Simulation summary

## CuO3Ta (C2/m)
phonons at Γ and the response to a field (r2SCAN+U) results
static permittivity, as AMSET was given it: 12.4
polar phonon's effective energy: 66 meV

## AsCd2Sb (P21/c), temperature: 600, carriers: holes, doping: 19
phonons at Γ and the response to a field (r2SCAN+rVV10) results
static permittivity, as AMSET was given it: 30.0
polar phonon's effective energy: 10 meV